DFT results

| Compound | Symmetry | Method | Result |
|---|---|---|---|
| Ba4N4U | C2 | r2SCAN with the gap of HSE06, with independent particles | Im(ñ) of the film at 193 nm 1.42; n_film(193 nm) 1.77 |
| PdSc2O4 | I4/mmm | r2SCAN, with independent particles | Im(ñ) of the film at 193 nm 1.43; n_film(193 nm) 2.32; thickness needed to block 193 nm light to OD 3 73 nm |
| Ho6IrO12 | R-3 | r2SCAN with the gap of HSE06, with independent particles | Im(ñ) of the film at 193 nm 0.43; n_film(193 nm) 2.51 |